HfIrCu4 (F-43m), Ta substituting for Hf, 1 in 4 by PBEsol -> density of states within about 0.4 eV of the Fermi level 0.558 states/eV per atom
Sc4Mg5Zr4 (I4/m) by r²SCAN -> log moment slope with log volume 1.25, hydrostatic bulk modulus 56.1 GPa
Te2Se (R3m) by r²SCAN+rVV10 -> mean phonon frequency (Te) 95 cm-1, mean phonon frequency (Se) 102 cm-1
Y3RuBr3 (P2_1/m) by r²SCAN+rVV10 -> formation energy -1.42 eV/atom
(11-20)-oriented Pb2SnSTe2 surface (P3m1), 8.8 Å thick film by HISS -> surface electron affinity 3.48 eV
Pd7Ge2Bi (I4/mmm) by r²SCAN -> nearest neighbours (Pd–Ge) 2.48 Å, nearest neighbours (Pd–Bi) 2.86 Å
infinite-layer LaNiO2, temp. 600 K by r²SCAN+U -> frequency below which heat is carried (50%) 97 cm-1, frequency below which heat is carried (90%) 414 cm-1
WC-type NbN (P-6m2), -1% uniaxial strain along [11-20] by AM05 -> density of states within about 0.2 eV of the Fermi level 0.121 states/eV per atom, energy relative to the unstrained cell 1.707 meV/atom, uniaxial stress, positive in tension -5.390 GPa
a-SiCN:H (30 at.% Si, 17 at.% C, 5 at.% N and 48 at.% H, 2.214 g/cc) by r²SCAN+rVV10 (remark: a learned potential made the glass) -> harmonic heat capacity (500 K) 1.36 J/(g K), harmonic heat capacity (600 K) 1.49 J/(g K)
KTbS2 (R-3m), K self-interstitial by r²SCAN+rVV10 with HSE06 band edges (remark: 4f levels left out) -> transition level above valence band (+1/0) 3.13 eV, transition level below conduction band (+1/0) 0.06 eV
Li2CoGaF8 (Cmmm) by HSE06 -> sizes of the largest moments within atomic spheres (Co) 3.15 μB, sizes of the largest moments within atomic spheres (F) 0.16 μB
BaPtSb (P-6m2) by r²SCAN+rVV10 -> mean Bader charge (Ba) 1.34 e, mean Bader charge (Pt) -1.10 e, mean Bader charge (Sb) -0.24 e